Crystal & Symmetry & Method & Result \\
\hline
MnIr2Si & Fm-3m & OFR2 & volume of the unit cell (Z = 4) 213.0 Å³ \\
KInS₂ & C2/c & PBE & unit cell volume 1876 Å³; number of atoms in the cell 64 \\